[r2SCAN] B2 YCd [Pm-3m, cubic], neutral point defect V(Cd), Cd-rich: formation energy of the unrelaxed defect = 1.80 eV
[r2SCAN+rVV10] CuSbTe [Pnma], 121Sb Mössbauer spectrum: δ(Sb) relative to InSb = -1.79 mm/s, quadrupolar coupling constant at the Sb nucleus = 9.15 mm/s, EFG tensor eigenvalue Vzz for Sb = -20.9 ×10²¹ V/m², η of the EFG at Sb = 0.43
[r2SCAN] Hf2CoIn [C2/m, monoclinic]: ε1 at 633 nm = 0.01, imaginary part of the dielectric constant at a wavelength of 633 nm = 19
[r2SCAN] ScZr2Nb2Sn2Si [Ima2, orthorhombic]: E_f = -0.59 eV/atom
[HSEsol] BaPdAg2(11-20) [R-3m, rhombohedral], 9.3 Å film: WF = 3.34 eV
[r2SCAN] La2WO6 [Pbca, orthorhombic]: energy above the ground-state hull = 12 meV per atom, atomization energy per atom = 6.92 eV/atom, D_calc = 7.10 g cm⁻³, SOC-corrected formation energy = -3.257 eV/atom [lab value: La2WO6 (phase not stated): formation enthalpy = -2807 kJ/mol]
[r2SCAN] Nb3Co2Al3 [P-62m, hexagonal], on the lattice of Nb3Co2In3: min. optical phonon freq. at Γ (imag. as negative) = 112.2 1/cm
[r2SCAN] W3Mo [R-3m]: shear modulus G = 153 GPa, Young's modulus of elasticity = 393 GPa, Poisson ratio = 0.29, D_calc = 17 g cm⁻³, modulus of hydrostatic compression = 309 GPa, universal elastic anisotropy index = 0.06
[MACE-MPA-0 (machine-learned potential)] Ta2BeNb3 [R-3m, rhombohedral]: min. optical phonon freq. at Γ (imag. as negative) = 73.40 1/cm
[HSE06 with spin–orbit coupling] interface of AlSb with In0.375Ga0.625Sb on a (001) InAs substrate: band offset CBM(In0.375Ga0.625Sb) − CBM(AlSb) = -0.510 eV, band offset VBM(AlSb) − VBM(In0.375Ga0.625Sb) = -0.565 eV, calculated bandgap of AlSb = 1.419 eV, calculated bandgap of In0.375Ga0.625Sb = 0.345 eV
[r2SCAN] substitutional Pb impurity (Ge or Si site) at the Ge-on-Si(001) interface, 0.84×10¹⁴ per cm²: segregation energy from bulk Si = -0.05 eV, segregation energy from bulk Ge = -0.01 eV, impurity-induced band-offset change (Ge minus Si) = -0.01 eV
[r2SCAN] Y2NiAs2 [P6_3/mmc, hexagonal] (remark: metallic, and in good metals electrons carry most of the heat): bulk-to-shear modulus ratio = 1.86, longitudinal speed of sound = 5.29 km s⁻¹, transverse sound velocity = 2.96 km s⁻¹, average elastic wave velocity vm = 3.30 km s⁻¹, TD = 358 K, minimal lattice thermal conductivity (k_min) = 0.83 W/(m K)
[r2SCAN+U] Ti5O9 [P1, triclinic]: D_calc = 4.25 g cm⁻³ [lab value: Ti5O9 (triclinic, P-1): density = 4.31 g/cm³ (X-ray density)]
[HSE03] BaSr3Pd [I4mm, tetragonal]: near-Fermi-level density of states (DOS, window half-width ≈ 0.2 eV) = 0.678 states/eV per atom, G_VRH = 9.63 GPa, Hill-averaged Young's modulus = 23.57 GPa, elastic constant C11 = 31.46 GPa, elastic constant C12 = 9.62 GPa, elastic constant C13 = 7.21 GPa
[r2SCAN+U] Na3Mg2MoO6 [C2/m, monoclinic]: ⟨q_Bader⟩(Na) = 0.86 e, ⟨q_Bader⟩(Mg) = 1.75 e, ⟨q_Bader⟩(Mo) = 2.62 e, ⟨q_Bader⟩(O) = -1.45 e
[r2SCAN+rVV10] K2SnO3 [Cmc21], no spin: D_calc = 3.94 g cm⁻³, atomization energy per atom = 4.14 eV/atom [lab value: K2SnO3 (Pnma): density = 3.83 g/cm³ (X-ray density, X-ray diffraction)]
[r2SCAN] Sc3Mg2Zr [P4/mmm, tetragonal]: E_f = -0.03 eV/atom
[r2SCAN+rVV10] Y3Ag4InS8 [R-3m, rhombohedral]: energy above the ground-state hull = 43 meV per atom, atomization energy per atom = 4.58 eV/atom, D_calc = 5.34 g cm⁻³
[r2SCAN] RbF4 [P1, triclinic]: elastic stiffness constant C11 = 21.1 GPa, elastic stiffness constant C12 = 11.0 GPa, elastic stiffness constant C13 = 12.9 GPa, elastic stiffness constant C22 = 23.0 GPa, elastic stiffness constant C23 = 11.2 GPa, elastic stiffness constant C33 = 22.1 GPa
[r2SCAN] LaOs4As12 [Im-3]: plasma energy = 2.08 eV, Fermi velocity vF (rms) = 2.36 ×10⁵ m/s, ρ0 × λ = 31.8 ×10⁻¹⁶ Ω m²
[r2SCAN with spin–orbit coupling] CsMgRhCl6 [P312, trigonal]: valence-band spin-splitting energy = 46 meV, valence-band spin-splitting coefficient α = 0.14 eV Å, spin splitting ΔCB = 4 meV
[r2SCAN+rVV10] CdZnSe2 [Cm, monoclinic] (remark: without LO-TO splitting): maximum zone-center phonon frequency (no LO-TO splitting) = 218 1/cm
[r2SCAN+rVV10] amorphous Hf54Ta25La21 oxide (remark: a learned potential made the glass): material density = 8.42 g cm⁻³
[PBEsol+DMFT] Sr4Hf3TiO11 [Pm]: largest paramagnetic-state d-shell local moment at long times = 0.323 Bohr magnetons, maximum equal-time d-shell moment = 1.269 Bohr magnetons, quasiparticle mass enhancement = 1.318